Calculated properties

Compound; Symmetry; Case; Theory; Remark; Result
tetragonal Ga2SiS; I-42d, No. 122; nitrogen on the sulfur site, in the growth environment that most promotes this defect; r²SCAN with HSE06 band edges; -; "formation energy in the 0 charge state with the Fermi level at the valence band maximum 3.11 eV; formation energy in the -1 charge state with the Fermi level at the valence band maximum 3.16 eV"
orthorhombic Sr2PO3N; Pnma, No. 62; hydrogen interstitial, in the growth environment that most promotes this defect; r²SCAN with HSE06 band edges; -; "formation energy in the +1 charge state with the Fermi level at the valence band maximum -1.40 eV; formation energy in the -1 charge state with the Fermi level at the valence band maximum 5.42 eV"
Hg2Ge2AsP3; C2; P on As's site, in the growth that favours it most; r²SCAN with HSE06 band edges; Its formation energy is below zero at every Fermi level, so either the crystal takes up this defect in bulk, or a competing phase that would limit it isn't listed; formation energy in the 0 charge state with the Fermi level at the valence band maximum -0.11 eV
CuScHfSe4; Imma; F on Se's site, site 8i at 0.24 0.25 0.01, in the growth that favours it most; r²SCAN with HSE06 band edges; further charges may be stable; "formation energy in the +1 charge state with the Fermi level at the valence band maximum 0.81 eV; formation energy in the 0 charge state with the Fermi level at the valence band maximum 1.39 eV"
orthorhombic SrZn2O3; Immm, No. 71; chlorine on the oxygen site, growth environment most conducive to this defect, lattice site 2c (0.5, 0.5, 0); r²SCAN with HSE06 band edges; further charges may be stable; formation energy in the 0 charge state with the Fermi level at the valence band maximum 2.81 eV
ε-molybdenum trioxide; -; lithium interstitial, at the chemical potentials of the host's decomposition phases; r²SCAN+rVV10 with HSE06 band edges; further charges may be stable; "formation energy in the +1 charge state with the Fermi level at the valence band maximum -1.69 eV; formation energy in the 0 charge state with the Fermi level at the valence band maximum 1.00 eV"
triclinic PZT 75/25; P1, No. 1; zirconium vacancy, at (0.14, 0.69, 0.37) on Wyckoff site 1a, growth optimized to form this defect; r²SCAN with HSE06 band edges; -; "formation energy in the +1 charge state with the Fermi level at the valence band maximum 3.80 eV; formation energy in the 0 charge state with the Fermi level at the valence band maximum 4.67 eV; formation energy in the -1 charge state with the Fermi level at the valence band maximum 5.37 eV; formation energy in the -4 charge state with the Fermi level at the valence band maximum 7.88 eV"
cubic Cd3BeS4; P-43m, No. 215; nitrogen on the sulfur site, in the growth environment that most promotes this defect; r²SCAN with HSE06 band edges; further charges may be stable; "formation energy in the +3 charge state with the Fermi level at the valence band maximum 1.99 eV; formation energy in the +2 charge state with the Fermi level at the valence band maximum 2.37 eV; formation energy in the +1 charge state with the Fermi level at the valence band maximum 2.96 eV; formation energy in the 0 charge state with the Fermi level at the valence band maximum 3.49 eV; formation energy in the -1 charge state with the Fermi level at the valence band maximum 4.25 eV"